Within DFT (r2SCAN), GdNi2As2 (space group I4/mmm, no. 139) is found to have an electric field gradient Vzz at Gd of -2.65 ×10²¹ V/m², an electric field gradient asymmetry η at the gadolinium nucleus of 0.01, a modulus of the gadolinium nuclear quadrupole coupling e²Qq/h of 81.5 MHz, a Gd NQR frequency ν_NQR (highest line) of 40.7 MHz, an electric field gradient Vzz at Ni of 1.47 ×10²¹ V/m² and an electric field gradient asymmetry η at the nickel nucleus of 0.02. Within DFT (r2SCAN), a (1 0 0)-oriented surface of AgCd2AlO4 (space group I-42m, no. 121) (10.1-Å-thick slab) is found to have a VBM depth below vacuum of 6.7 eV. C9H13Cl2N3O4PtS (space group P-1, no. 2) was studied in r2SCAN+rVV10, where its hole effective mass at 12° from the b axis equals 7.1 m_e and its hole effective mass at 16 degrees from the direction perpendicular to the bc plane equals 20 m_e. thallic chloride (space group Fddd, no. 70) was studied in DFT (r2SCAN), where its magnetic moment per atom equals 0.0 Bohr magnetons per atom. Within DFT (r2SCAN), La3Pt8Sn3 (space group C2/m) is found to have a DOS at the Fermi level (SOC included) of 0.41 per eV per atom. NaPt5Ge2 (space group Immm, no. 71) was studied in DFT (r2SCAN), where its energy width ΔE of the hyperbolic window equals 0.00 eV and its mean imaginary dielectric constant ε₂ due to interband transitions at wavelengths of 800 to 2500 nm equals 29. beta-wolfram (+1.5% (001) biaxial strain, out-of-plane dimension fixed) was studied in spline MEAM (force field), where its lowest zone-centre optic mode frequency (negative when imaginary) equals 50.63 cm⁻¹. La2Pd2Pt (space group Immm) was studied in DFT (r2SCAN), where its λ at the reflectance dip equals 470 nm and its reflectance at the dip equals 40 %. CsNpSe2F (space group P2_1/m, no. 11) was studied in r2SCAN+rVV10, where its energy separation to the next valence band of the same spin equals 0.23 eV. Within r2SCAN+rVV10, NpBr2F (space group R3m) is found to have an average Bader volume per Np atom of 19.6 Å3, an average Bader volume per Br atom of 36.1 Å3 and an average Bader volume per F atom of 11.3 Å3. Within DFT (r2SCAN), trimanganese silicide (space group I4/mmm, no. 139) is found to have a silicon site moment of -0.08 μB. Within DFT (r2SCAN), Ba2Au2In (space group C2/c, no. 15) is found to have an Au–Au nearest-neighbor distance of 2.89 Å, a shortest Au–In bond length of 2.91 Å and a shortest Ba–Au bond length of 3.37 Å.